{"compound": "FeV5Si2", "space_group": "P-4m2, tetragonal", "method": "r²SCAN", "incompressibility [GPa]": 194}
{"compound": "Rh3Mg2As", "space_group": "R-3m, rhombohedral", "method": "r²SCAN", "average QTAIM atomic volume of Mg [Å3]": 6.1, "average QTAIM atomic volume of Rh [Å3]": 21.9, "average QTAIM atomic volume of As [Å3]": 16.6}
{"compound": "BSi2P", "space_group": "I-42d, tetragonal", "method": "r²SCAN", "heat of formation [eV atom⁻¹]": -0.21}
{"compound": "LaF3", "space_group": "P63/mmc, hexagonal", "method": "r²SCAN", "calculated E_g^dir [eV]": 6.84, "measured": "LaF3 (P-3c1): band gap = 9.7 eV"}